{"compound": "Ti2CrCN2", "space_group": "I4mm", "system": "V substituting for Cr, 11.1% V", "method": "r²SCAN", "remark": "not the ground state; doubtful", "a-axis lattice constant [Å]": 3.000, "lattice parameter c [Å]": 12.64, "average distance from the dopant site to its 6 nearest neighbors [Å]": 2.133, "ΔV/V (per-atom volumes) [%]": -0.030}
{"compound": "Ta5Nb3W8", "space_group": "Cmm2", "system": "Hf substituting for Ta (site 5 of 5), 20% Hf", "method": "r²SCAN", "a-axis lattice constant [Å]": 3.233, "lattice parameter b [Å]": 4.606, "lattice parameter c [Å]": 36.41, "average distance from the dopant site to its 8 nearest neighbors [Å]": 2.848, "ΔV/V (per-atom volumes) [%]": 0.997}